Computed values

compound  symmetry  system  functional  remark  result
AlB2-type vanadium diboride  -  -  r²SCAN  -  DOS(EF) 0.39 per eV per atom
TiZr5N6  C2/m  -  r²SCAN  -  electrical resistivity at 300 K 20 μΩ cm
Sr2BaGe3O9  P-1  -  r²SCAN  -  phonon cutoff frequency 856 cm⁻¹; maximum longitudinal phonon frequency at the Gamma point 853 cm⁻¹; DOS-weighted average phonon frequency ωav 345 cm⁻¹; Debye temperature ΘD based on the mean phonon frequency ⟨ω⟩ 661 K; maximum phonon gap width Δω_max 116 cm⁻¹; ZPE 64.1 meV per atom
Ba2S3  I41md  -  HSE  -  calculated lowest direct bandgap 2.57 eV; calculated band gap in the presence of spin-orbit coupling 2.57 eV
Cu2BaSb2  I4/mmm  -  r²SCAN  -  DOS(EF) 0.23 per eV per atom
Mg3Ag3Zn2  Immm  -  r²SCAN  -  Vzz(Zn) -1.94 ×10²¹ V/m²; Zn-site field-gradient asymmetry parameter 0.53; absolute value of eQV_zz/h at the zinc nucleus 5.72 MHz; highest ν_NQR(Zn) 1.63 MHz
Ti4SiN3  P63/mmc  for T = 300 K  r²SCAN  metallic, and in good metals electrons carry most of the heat; the lattice part leaves out scattering by electrons, so may be too high  electronic thermal conductivity κe at room temperature estimated using the Wiedemann-Franz law 20 W/m·K; κph ∥ a 16 W/m·K; phonon thermal conductivity along b 16 W/m·K; c-axis phonon thermal conductivity kph 13 W/m·K
Ruddlesden-Popper Sr3Mo2O7  I4/mmm  (101) surface  r²SCAN  -  electron work function 1.6 eV
CuSr2O2Br2  I4/mmm  -  r2SCAN+rVV10  -  energy above the convex hull 0.0 meV per atom; cohesive energy (E_coh) 4.62 eV/atom; calculated density 5.26 g cm⁻³
AgMn2Sc6  Immm  -  r²SCAN  -  E_form 0.0 eV/atom
Co47FeSi23B  Pm  -  r²SCAN  -  calculated energy gap 0.0 eV
PdS(110) on top of HfSiO4(101)  -  -  r2SCAN+rVV10  -  interfacial work of separation 0.507 J m⁻²; minimum distance across the interface d_min 2.61 Å; interfacial dipole 0.301 eV